{"formula": "tetragonal Ni2B", "sg": "I4/mcm, tetragonal", "xc": "LDA", "cell volume V (Z = 4) [Å³]": 99.00, "volume per atom [Å³]": 8.250}